[DFT (PBEsol)] MgCdSeS (space group I41md): volume of the conventional unit cell = 320.4 Å³, number of atoms in the cell = 16, volume per atom = 20.02 Å³
[PW91] CO2 (space group P3221): unit-cell volume (9 atoms) = 66.30 Å³
[r2SCAN+rVV10] CsRbBr2 (space group P4/mmm): volume of the unit cell = 175.8 Å³, number of formula units Z = 1
[Stillinger-Weber (force field)] HgZn2CdSSe3 (space group Cm): unit cell volume = 391.8 Å³, number of atoms in the cell = 16
[r2SCAN0] Sr26InO27 (space group Fm-3m): cell volume = 3644 Å³, number of formula units Z = 4, volume per atom = 16.87 Å³
[HSE06+D3] GaSeBr (space group Pnma): cell volume V (12 atoms) = 319.2 Å³
[r2SCAN meta-GGA] PbCdTe2 (space group P3m1): volume of the unit cell = 163.5 Å³, number of atoms in the cell = 4
[r2SCAN+U] Sr3NiInO6 (space group P21/c): unit cell volume = 596.6 Å³, number of formula units Z = 4
[DFT (PBE)] Cr3Si-type Ti3Pt: volume of the conventional unit cell (Z = 2) = 128.0 Å³
[r2SCAN meta-GGA] LaCeO2 (space group R-3m): conventional cell volume (hexagonal axes, Z = 3) = 197.4 Å³, volume per atom = 16.45 Å³
[DFT (PBEsol)] Hf6CN5 (space group C2/m): cell volume (24 atoms) = 275.4 Å³
[r2SCAN meta-GGA] CaPrAlO4 (space group I4mm): volume of the conventional unit cell = 166.0 Å³, number of formula units Z = 2, volume per atom = 11.86 Å³
[DFT (PBEsol)] InGa4P2As3 (space group R3m): conventional cell volume (hexagonal axes) = 680.4 Å³, number of atoms in the cell = 30
[PET-OMat-S (machine-learned potential)] NaAl2S3I (space group Cm): cell volume V (14 atoms) = 381.7 Å³
[r2SCAN+rVV10] Zr2Pt2S3Se5 (space group Pm): unit cell volume (12 atoms) = 269.4 Å³
[r2SCAN meta-GGA] Ta3MnRu2 (space group P4/mmm): unit cell volume (Z = 1) = 91.21 Å³
[r2SCAN meta-GGA] Ti3Re2OsSi3 (space group Amm2): volume of the unit cell = 255.2 Å³, number of formula units Z = 2, volume per atom = 14.18 Å³
[r2SCAN+rVV10] chalcopyrite ZnSiAs2 (space group I-42d): volume of the conventional unit cell = 339.7 Å³, number of atoms in the cell = 16
[rev-vdW-DF2] MnBr2 (space group C2/m): volume of the unit cell = 157.2 Å³, number of atoms in the cell = 6
[r2SCAN meta-GGA] WGe (space group P4/mmm): volume of the conventional unit cell (Z = 4) = 121.8 Å³
[DFT (PBEsol)] Ga8N2AsP3Sb2 (space group C2): unit-cell volume (32 atoms) = 618.8 Å³, volume per atom = 19.34 Å³
[r2SCAN meta-GGA] ZnTi6N4 (space group Cmcm): unit cell volume (Z = 4) = 494.6 Å³, volume per atom = 11.24 Å³
[DFT (PBEsol)] RbNaRuF6 (space group P312): unit-cell volume (Z = 1) = 164.8 Å³
[DFT (PBE)] Sc2Ni3Ge (space group P63/mmc): unit cell volume (12 atoms) = 172.8 Å³